Computed values

Within r2SCAN+U, Cs2Co2O3(O2) (P21/c, No. 14) is found to have a total moment μ_tot of 0.00 μB per formula unit.

Within r2SCAN, Pd5Bi (P-62m, No. 189) is found to have a total moment μ_tot of 0.00 μB per formula unit.

Within r2SCAN, CaPdSb (F-43m, No. 216) is found to have a total moment μ_tot of 0.00 μB per formula unit.

In3TiSn2O6 (C2/c, No. 15) was studied in BEEF-vdW (remark: another spin order may be lower), where its total moment μ_tot equals 0.68 μB per formula unit.

Within r2SCAN, Hf12GaC9Bi6 (P-31m) is found to have a total moment μ_tot of 0.00 μB per formula unit.

Within r2SCAN+rVV10, CaAuSb (P63/mmc) is found to have a total moment μ_tot of 0.00 μB per formula unit.

CeTaC2 (Pmmn) was studied in r2SCAN (remark: the magnetic order is undecided), where its total moment μ_tot equals 0.70 μB per formula unit.

RbPt2Te3 (R-3m, No. 166) was studied in r2SCAN+rVV10, where its total moment μ_tot equals 0.00 μB per formula unit.

Y5Co2Al2 (Pbam, No. 55) was studied in PBE, where its total moment μ_tot equals 0.00 μB per formula unit.

Ti2Cu (I4/mmm, No. 139) was studied in r2SCAN, where its total moment μ_tot equals 0.00 μB per formula unit.

Within vdW-DF3-opt2, GdPd3 (Pm-3m, No. 221) (remark: in its own antiferromagnetic order) is found to have a total moment μ_tot of 0.00 μB per formula unit.

cubic cesium silver iron chloride was studied in HSE06, where its total moment μ_tot equals 0.00 μB per formula unit.